First-principles data

Crystal & Space group & Functional & Elastic shear modulus [GPa] & E [GPa] & Transverse contraction ratio & D_calc [g cm⁻³] & Bulk modulus (K) [GPa] & Universal anisotropy index A^U \\
\hline
ZnTa2O6 (zinc tantalate) & Imm2 & r2SCAN & 80.2 & 211 & 0.32 & 8.01 & 191 & 1.8 \\